First-principles data

1. EuYbAs (space group I4/mmm): r2SCAN meta-GGA volume of the conventional unit cell 326.5 Å³, number of formula units Z 4